Computed values

AlHf3C (130) (No. 63)
functional: DFT-r2SCAN
work function φ: 3.96 eV

Nb5MoBiSb (Pmm2), (120) surface
functional: DFT-r2SCAN
work function φ: 4.08 eV

Mn5Ge, (100) film, about 7 Å thick
functional: HSE12s
remark: doubtful
work function φ: 3.86 eV

MAX-phase AlTi2N (10-11), terminated by half a plane of N, with Al beneath
functional: DFT-r2SCAN
work function φ: 4.16 eV

CoMo2B2 (001) (No. 71), terminated by half a plane of Mo, with CoB2 beneath
functional: DFT-r2SCAN
work function φ: 3.74 eV

NaY3N3 (P4/mmm), (001) surface
functional: DFT-r2SCAN
work function φ: 3.12 eV

AuMoTi2 (110) (No. 123), 4.5 Å film
functional: DFT-HSE06
work function φ: 4.20 eV

Y2PTe (P63/mmc), (10-10) surface, ending in Te (out of Y2Te) over 2 Y (out of Y2Te) and 2 P
functional: r2SCAN+rVV10
work function φ: 3.47 eV

AuHf2 (103) (No. 139), AuHf2-terminated, with AuHf2 beneath
functional: DFT-r2SCAN
work function φ: 4.12 eV

CoFe14Ge (110) (No. 65), terminated by 2 Fe (out of Fe3Ge), with 4 Fe beneath
functional: DFT-r2SCAN
work function φ: 4.34 eV

Rh3CaGe7 (0001) (No. 167)
functional: r2SCAN+rVV10
work function φ: 4.19 eV

Ga7Ni2Co (112) (No. 139), no spin
functional: DFT-r2SCAN
work function φ: 4.39 eV

In4CuY5 (110) (No. 123), 9.9 Å film
functional: DFT-r2SCAN
work function φ: 3.47 eV

Al4Pt3NiSr2 (001) (No. 115), terminated by half a plane of Sr, with Pt beneath
functional: DFT-r2SCAN
work function φ: 2.25 eV

Cu3PSe4 (I-42m), (110) surface, ending in Se over 2 Cu
functional: DFT-r2SCAN
work function φ: 5.55 eV

RhZrSi (001) (No. 62), Rh-terminated, with Si beneath
functional: DFT-r2SCAN
work function φ: 4.30 eV